[r²SCAN] IrRu3Y2 [P63/mmc]: reflectance at 450 nm = 59 %, reflectance at 550 nm = 64 %, reflectance at 633 nm = 65 %, reflectance at 650 nm = 65 %
[r²SCAN] NiIrCu2 [P4mm]: Re(ε) at 633 nm = -17, optical dielectric constant (imaginary part, 633 nm) = 25